First-principles data

GdCuSi (P63/mmc)
functional: HSE06
calculated band gap: 0.00 eV

Zn3In2F8 (C2/m, monoclinic)
functional: r2SCAN
calculated band gap: 3.08 eV

Ba2ScO3F (P4/nmm)
functional: HSE06
calculated band gap: 4.99 eV

Cu2ZnSnTe2Se2 (Fmm2, orthorhombic)
functional: HSE06
calculated band gap: 0.26 eV

NaCl5 (Cm)
functional: r²SCAN+rVV10
calculated band gap: 2.01 eV

Li2CaGd4Mg4Si4O16F8 (I4_122, tetragonal)
functional: HSE06
calculated band gap: 5.90 eV

Ba3TaNbO7 (I4mm, tetragonal)
functional: HSE06
calculated band gap: 0.00 eV

ThSiO4 (I4_1/a, tetragonal)
functional: HSE06
calculated band gap: 6.76 eV

Rb3NaCe2Se6 (C2/m, monoclinic)
functional: HSE06
calculated band gap: 2.04 eV

YZn2Al3 (P6/mmm, hexagonal)
functional: HSEsol
calculated band gap: 0.00 eV

Cd2ZnSeTe2 (I-4m2, tetragonal), cell parameters taken from Hg2ZnSeTe2
functional: PBEsol
calculated band gap: 0.54 eV

CaGdAlO4 (I4mm, tetragonal)
functional: r2SCAN
calculated band gap: 3.83 eV
measured: CaGdAlO4 (I4/mmm): band gap = 4.5 eV (single crystal)